{"compound": "Aurivillius-phase strontium bismuth tantalate", "space_group": "Cmc21", "system": "H(i) center", "method": "r²SCAN with HSE06 band edges", "remark": "further charges may be stable", "transition level above valence band (+1/-1) [eV]": 3.74, "transition level below conduction band (+1/-1) [eV]": 0.01}
{"compound": "Rb2Ag4S3", "space_group": "C2/m", "system": "F(S) center, Wyckoff position 4i (0.36, 0, 0.46)", "method": "hybrid DFT (HSE06)", "remark": "further charges may be stable", "transition level above valence band (+1/-1) [eV]": 0.86, "transition level below conduction band (+1/-1) [eV]": 0.08}